Simulation summary

Q: What does r2SCAN+rVV10 give for C38H36 (P-1, No. 2)?
A: The electron effective mass along [100] is 2.9 m0 and the conduction-band effective mass 4° off the ac-plane normal is 22 m0.

Task: estimate the r2SCAN + SOC result for holes in Mg2CdZn2Se5 (Imm2).
Answer: thermoelectric power at 900 K and a carrier density of 1e+18 cm⁻³ 642 μV/K, thermoelectric power at 900 K and a carrier density of 1e+19 cm⁻³ 444 μV/K, thermoelectric power at 900 K and a carrier density of 1e+20 cm⁻³ 252 μV/K and thermoelectric power at 900 K and a carrier density of 1e+21 cm⁻³ 110 μV/K